DFT results

DFT-r2SCAN run on c-Si, Sb–B defect pair (Sb_Si–B_Si) finished: lowest energy found relative to the nearest pair (charge 0, 3.85 Å apart) = 0.16 eV, lowest energy found relative to the nearest pair (charge 0, 4.52 Å apart) = 0.27 eV, lowest energy found relative to the nearest pair (charge 0, 5.45 Å apart) = 0.29 eV
DFT-r2SCAN run on magnesium cadmium sulfide Mg5CdS6 [C2/m] finished: mean electron mass = 0.38 m_e
r²SCAN with spin–orbit coupling run on AlPS4 [P21/c] finished: valence spin splitting = 0.00 meV, valence spin splitting coefficient α = 0.00 eV Å, conduction spin splitting = 0.00 meV, conduction spin splitting coefficient α = 0.00 eV Å
GAM run on tungsten selenide WSe3 [Im-3], -3% isotropic strain within the (001) plane finished: lowest optical phonon at the zone centre (negative if imaginary) = 53.89 cm⁻¹